r2SCAN predicts that monoclinic barium chromate (space group #14) (remark: without LO-TO splitting) has a highest-frequency Γ mode without LO–TO splitting of 955 cm^-1. HSE06 gives orthorhombic zinc silicon phosphide (space group #33) a volume of 19.1 Å³/atom.